Crystal & Space group & Method & Result \\
\hline
Hg$_4$BeSe$_5$ & I$\bar{4}$ & hybrid DFT (HSE06) & unit cell volume (Z = 2) 526.6 Å³; volume per atom 26.33 Å³ \\
La$_2$Y$_3$Ni$_{10}$Rh$_2$ & Imm2 & DFT-PBEsol & unit cell volume (34 atoms) 541.6 Å³; volume per atom 15.93 Å³ \\
Pb3HgSSe3 & Pm & DFT (r2SCAN) & unit cell volume 267.6 Å³; number of formula units Z 1 \\
BaPbCl$_4$ & P4/mmm & DFT-PBEsol & unit cell volume (6 atoms) 177.3 Å³; volume per atom 29.55 Å³ \\
La$_2$FeTiAsN$_3$ & P4/nmm & DFT (r2SCAN) & unit cell volume 256.6 Å³; number of formula units Z 2 \\
Pu$_4$SbP$_3$ & Pm$\bar{3}$m & DFT (r2SCAN) & unit cell volume 201.7 Å³; number of formula units Z 1 \\
SrTaNO$_2$ & P4mm & SevenNet-l3i5 (machine-learned potential) & unit cell volume (Z = 1) 68.58 Å³ \\
CsCl-type IrAl & - & PET-OMat-S (machine-learned potential) & unit cell volume (Z = 1) 27.39 Å³ \\
KNaPo & P4/nmm & DFT-PBEsol & unit cell volume (Z = 2) 218.8 Å³ \\
In$_8$As$_3$Sb$_5$ & C222 & DFT (r2SCAN) & unit cell volume 826.0 Å³; number of formula units Z 2 \\
Zr4W3Re5 & R-3m & DFT (r2SCAN) & unit cell volume (hexagonal axes) 1282 Å³; number of formula units Z 6 \\
MnFe$_5$ & P6/mmm & hybrid DFT (HSE06) & unit cell volume (Z = 1) 59.08 Å³; volume per atom 9.846 Å³ \\
CdSn$_2$Se$_2$Te & P3m1 & DFT (r2SCAN) & unit cell volume (Z = 1) 165.5 Å³ \\
AlOsNCl$_6$ & Pc & r2SCAN+rVV10 & unit cell volume (18 atoms) 487.8 Å³ \\
MgSbF5 & C2/c & DFT (r2SCAN) & unit cell volume 398.2 Å³; number of formula units Z 4; volume per atom 14.22 Å³ \\
NiBr4 & P-3m1 & r2SCAN+rVV10 & unit cell volume (5 atoms) 132.9 Å³ \\